Simulation summary

Compound	Symmetry	Functional	Result
Na2Ni(AsO4)(CO3)	P21/m	HSE06	calculated band-gap energy 1.37 eV
SnZrMn2O6	#146	r2SCAN+SOC	magnetic anisotropy constant K -0.059 MJ/m³; magnetic anisotropy energy (MAE) -0.022 meV per magnetic atom